Computed values

compound & symmetry & case & functional & remark & interstitial boron binding energy [eV] \\
\hline
La18 Ni12 O41 & Cm & B at an interstitial site & r²SCAN+U & may include the filling of a band & 2.40 \\